Simulation summary

Task: estimate the AFQMC on cohesion (against r2SCAN+rVV10) result for rhombohedral AgBiSe2 in R-3m.
Answer: AFQMC correction to E_coh -0.13 eV/atom